First-principles data

| compound | space group | functional | calculated energy gap [eV] |
|---|---|---|---|
| C$_{6}$H$_{6}$BIO$_{2}$ | P$\bar{1}$ | DD-r2SCANH | 5.99 |